SnSe (stannous selenide) (No. 11), at a pressure of 1.5 GPa by DFT (PBEsol) → lowest optical phonon at the zone centre (negative if imaginary) 38.30 cm⁻¹
S (P3221), electrons by HSE06 + SOC → highest power factor over relaxation time (300 K) 14 ×10¹⁰ W/(m K² s), highest power factor over relaxation time (600 K) 26 ×10¹⁰ W/(m K² s), highest power factor over relaxation time (900 K) 36 ×10¹⁰ W/(m K² s)
LaYO3 (lanthanum yttriate) (No. 11) by HSE06 hybrid DFT → electronic permittivity 3.32, refractive index 1.82, birefringence 0.064, reflectance below the gap 0.085, electronic polarisability 9.73 Å³ per formula unit
sodium indium gallium hydride Na2InGaH4 (No. 38), [001] axis strained by +2.4%, remaining dimensions unchanged by r2SCAN meta-GGA → computed smallest direct gap 1.149 eV
intermetallic IrRhCuGa (No. 216) by RPA@r²SCAN → formation energy -0.3 eV per atom
K2Tl2OsO6 (C2/m) by r2SCAN meta-GGA → computed least direct gap 0.79 eV, computed band gap with spin-orbit coupling 0.60 eV
GeO2 (germanium(IV) oxide) (No. 40) by r2SCAN meta-GGA → isochoric specific heat at 298 K 0.499 J/(g K)
intermetallic NbNi2 (No. 227), (210) face by r2SCAN meta-GGA → work function 4.2 eV
Cs2SrU2S7 (I4/mmm) by HSE06 hybrid DFT → computed least direct gap 1.98 eV
intermetallic Sc6NiZn5 (No. 65) by r2SCAN meta-GGA (remark: metallic, and in good metals electrons carry most of the heat) → bulk over shear modulus 1.76, longitudinal sound speed 5.50 km/s, transverse sound speed 3.13 km/s, mean sound speed 3.48 km/s, Debye temperature 395 K, minimum lattice thermal conductivity 0.95 W/(m K)
PbRhPuO6 (P-31c) by r2SCAN meta-GGA → distance to the next valence band of its spin 0.04 eV
zirconium palladium arsenide Zr3Pd4As4 (No. 6) by r2SCAN meta-GGA → mean Bader charge (Zr) 1.68 e, mean Bader charge (Pd) -0.46 e, mean Bader charge (As) -0.80 e
Lu1 Na1 O8 S2 (No. 11) by r2SCAN meta-GGA → electron density of states mass 4.0 m_e, effective density of conduction states at 300 K 2e+20 per cm³, distance to the next conduction band 0.00 eV, hole mass 5.1 m_e, hole density of states mass 12 m_e, effective density of valence states at 300 K 9.8e+20 per cm³
scandium tin silicide Sc6Sn2Si (No. 189) by DFT (PBEsol) → lowest optical phonon at the zone centre (negative if imaginary) 91.70 cm⁻¹
Cs7 Sb1 Te2 (No. 11) by DD-RSH-CAM → computed band gap by DD-RSH-CAM 1.69 eV
Cu2 Ge1 O4 (No. 15), uniaxially strained by +1.2% along [100] by r²SCAN+D3(BJ) → computed smallest direct gap 1.567 eV
Be3Co/a-Al2O3 by r2SCAN meta-GGA (remark: a learned potential made the glass) → work function of the parted electrode 3.953 eV, unrelaxed work of separation 2.813 J/m²
sodium barium molybdenum oxide NaBa3MoO6 (No. 15) by r²SCAN+U → mean electron effective mass 1.60 electron masses
calcium magnesium fluoride Ca4MgF10 (No. 87) by r2SCAN meta-GGA → bulk modulus 94 GPa
As1 N1 Np2 O1 (No. 156) by r2SCAN meta-GGA → colour CIELAB (L*) 69, colour CIELAB (a*) 3, colour CIELAB (b*) 6, colour CIELAB (C*) 7
SrIrRhS6 (P312) by HSE06 hybrid DFT → lowest optical phonon at the zone centre (negative if imaginary) -167.0 cm⁻¹
sodium dysprosium oxide NaDyO2 (No. 166) by OFR2 → mean Fermi velocity 0.635 10⁵ m/s, spin polarisation near the Fermi level -100 %, largest spin moment on one atom 4.765 μB
AuAlS2 (Cmme) by r²SCAN+rVV10 → energy above hull 134 meV/atom, cohesive energy 4.14 eV/atom, density 5.30 g/cm³, formation energy with spin-orbit coupling -0.702 eV/atom
MoRe2As7 (Fmm2) by HSE06 hybrid DFT → computed least direct gap 1.49 eV